Within HSE06 + SOC, conduction electrons in RbH₂PO₄·H₂O [P2₁/c] is found to have a Seebeck coefficient at 300 K and a carrier concentration of 1e+18 cm⁻³ of -404 μV/K, a Seebeck coefficient at 300 K and a carrier concentration of 1e+19 cm⁻³ of -214 μV/K and a Seebeck coefficient at 300 K and a carrier concentration of 1e+20 cm⁻³ of -68 μV/K.
Ta₂VFe₅B₂ [P4/mbm] was studied in r²SCAN, where its enthalpy of formation equals -0.28 eV per atom.